Calculated properties

[r2SCAN+rVV10] AgRbS (P6₃/mmc): calculated least direct gap = 0.79 eV
[HSE06] MnNScSn (P6̄m2): calculated band gap = 0.00 eV